Calculated properties

When Ca2Pt3AuGa4 [P-4m2] is calculated with r2SCAN, the unit cell volume (10 atoms) is 192.0 Å³.

When A15 V3Ir [Pm-3n] is calculated with r²SCAN+D3(BJ), the unit cell volume (Z = 2) is 105.9 Å³ and the volume per atom is 13.24 Å³.

When BaPbHf2O6 [Fm-3m] is calculated with PBEsol, the unit cell volume is 567.9 Å³ and the number of atoms in the cell is 40.

When ZnMg5Se6 [No. 65] is calculated with MACE-MPA-0 (machine-learned potential), the unit cell volume is 494.4 Å³ and the number of atoms in the cell is 24.

We ran r2SCAN on YAlCO [P63mc] and found that its unit cell volume (8 atoms) is 107.0 Å³.

When Al4C2Ge [No. 160] is calculated with PBE, the unit cell volume (hexagonal axes, 21 atoms) is 308.6 Å³.

We ran PET-OMat-S (machine-learned potential) on PuGa3 [Pm-3m] and found that its unit cell volume (Z = 1) is 78.42 Å³.

We ran PBEsol on AlGaIn2Sb4 [No. 121] and found that its unit cell volume (16 atoms) is 505.8 Å³ and its volume per atom is 31.62 Å³.

We ran GFN1-xTB (tight binding) on In5PAs4 [No. 139] and found that its unit cell volume is 389.8 Å³, its number of formula units Z is 2 and its volume per atom is 19.49 Å³.

We ran r2SCAN on HfTaMn4 [P-6m2] and found that its unit cell volume (Z = 2) is 180.0 Å³ and its volume per atom is 15.00 Å³.

When Ac2Li6As3P [No. 8] is calculated with PET-OMat-S (machine-learned potential), the unit cell volume is 484.6 Å³ and the number of formula units Z is 2.

We ran LDA on CaSn2Sb [P4/mmm] and found that its unit cell volume (4 atoms) is 101.8 Å³.